face-centered cubic Ar, -0.8% isotropic strain within the (111) plane; HSE06+BSE; binding energy of the first direct exciton: 2.435 eV; energy of the lowest optically active exciton: 7.766 eV; refractive index at λ = 589 nm from the Bethe–Salpeter equation: 1.400 [experiment: unstrained Ar (fcc, Fm-3m): exciton binding energy 2.36 eV (Wannier series Rydberg, fitted for n >= 2); unstrained Ar (solid, Fm-3m): refractive index 1.29 (20 K)]
CS₂ (space group Cmce), external pressure of 1 GPa; G0W0+BSE; binding energy of the first direct exciton: 2.120 eV; energy of the lowest optically active exciton: 4.837 eV; refractive index at λ = 589 nm from the Bethe–Salpeter equation: 1.897
C₁₀H₆Al₂F₄N₄ (space group C2/m); HSE06+BSE; binding energy of the first direct exciton: 1.595 eV; energy of the lowest optically active exciton: 3.441 eV; refractive index at λ = 589 nm from the Bethe–Salpeter equation: 1.733
BFS (space group Amm2); HSE06+BSE; binding energy of the first direct exciton: 1.648 eV; energy of the lowest optically active exciton: 2.410 eV
ordered Mg₀.₇₅Zn₀.₂₅O (space group P3m1), +0.75% isotropic strain within the (0001) plane; HSE06+BSE; binding energy of the first direct exciton: 0.656 eV; energy of the lowest optically active exciton: 3.186 eV; refractive index at λ = 589 nm from the Bethe–Salpeter equation: 1.872
O₄SrW (space group P2/c); HSE06+BSE; binding energy of the first direct exciton: 1.424 eV; energy of the lowest optically active exciton: 3.643 eV; refractive index at λ = 589 nm from the Bethe–Salpeter equation: 2.102 [experiment: O4SrW (scheelite, I41/a): refractive index 1.8947 (single crystal, at 589.3 nm, in the basal plane, minimum deviation prism)]
HfMgO₃ (space group R3̄); HSE06+BSE; binding energy of the first direct exciton: 0.993 eV; energy of the lowest optically active exciton: 5.829 eV; refractive index at λ = 589 nm from the Bethe–Salpeter equation: 2.033
BI₃ (space group P6₃/m), external pressure of 4 GPa; HSE06+BSE; binding energy of the first direct exciton: 0.660 eV
β-BeO, -1.2% isotropic strain within the (100) plane; HSE06+BSE; binding energy of the first direct exciton: 0.746 eV; energy of the lowest optically active exciton: 8.569 eV; refractive index at λ = 589 nm from the Bethe–Salpeter equation: 1.755 [experiment: unstrained BeO (bromellite (wurtzite type), P63mc): refractive index 1.719 (at 589 nm); unstrained BeO (wurtzite, P63mc): exciton binding energy 175 meV]
Rb2NaInF6 (space group I4/m), +3.6% biaxial strain in the (110) plane; HSE06+BSE; binding energy of the first direct exciton: 2.203 eV; energy of the lowest optically active exciton: 5.734 eV; refractive index at λ = 589 nm from the Bethe–Salpeter equation: 1.511
CsF₆HfTl (space group P312); HSE06+BSE; binding energy of the first direct exciton: 1.798 eV; energy of the lowest optically active exciton: 4.629 eV; refractive index at λ = 589 nm from the Bethe–Salpeter equation: 1.649
C₃H₅N₉ (space group P1̄), external pressure of 3 GPa; HSE06+BSE; binding energy of the first direct exciton: 1.034 eV; refractive index at λ = 589 nm from the Bethe–Salpeter equation: 1.860
NaO₆SbTi₂ (space group C2/m); HSE06+BSE; binding energy of the first direct exciton: 0.468 eV; energy of the lowest optically active exciton: 2.672 eV; refractive index at λ = 589 nm from the Bethe–Salpeter equation: 2.529
α-cristobalite O₂Si; HSE06+BSE; binding energy of the first direct exciton: 1.383 eV; refractive index at λ = 589 nm from the Bethe–Salpeter equation: 1.524 [experiment: refractive index 1.48 (α-cristobalite, at 589 nm, single value listed); O2Si (α-quartz, P3121): exciton binding energy 0.6 eV (single crystal, approximate, absorption edge minus first exciton peak)]
Cl₂SSr₂ (space group R3̄m); HSE06+BSE; binding energy of the first direct exciton: 0.976 eV; energy of the lowest optically active exciton: 4.271 eV; refractive index at λ = 589 nm from the Bethe–Salpeter equation: 2.012
S (space group P3221); G0W0+BSE; binding energy of the first direct exciton: 0.772 eV; energy of the lowest optically active exciton: 3.632 eV; refractive index at λ = 589 nm from the Bethe–Salpeter equation: 2.363 [experiment: S (Fddd): refractive index 2.038 (native sulphur)]
Cs₂F₅OV (space group I4mm); HSE06+BSE; binding energy of the first direct exciton: 3.995 eV; energy of the lowest optically active exciton: 2.664 eV